First-principles data

sulvanite-type Cu3TaTe4 was studied in PBE, where its unit cell volume equals 217.2 Å³ and its number of formula units Z equals 1.